Calculated properties

tetragonal SrCaO2 (space group No. 123) was studied in TPSS, where its energy of mixing from SrO and CaO in the Fm-3m structure equals 52.57 meV/atom.